First-principles data

double perovskite Ba2ScTaO6, temperature: 300, carriers: electrons, doping: 19 | r2SCAN meta-GGA | ε_inf specified in the AMSET settings 4.6 | DC dielectric constant specified in the AMSET settings 38.4 | effective polar-optical-phonon (POP) energy 70 meV | longitudinal (P-wave) modulus fed into AMSET 300 GPa
Li4CaSeS2 in R-3m, temperature: 300, bands: hse06, carriers: holes, doping: 19 | perturbation theory (r2SCAN) | ε_inf specified in the AMSET settings 4.1